- TaNbC in P3m1: DFT-r2SCAN minimum optical phonon frequency ω$_{min}$ at the Γ point (imaginary modes negative) 143.9 cm^-1
- InGa$_2$N$_2$Sb in P3m1: PBE+D3 minimum optical phonon frequency ω$_{min}$ at the Γ point (imaginary modes negative) 33.26 cm^-1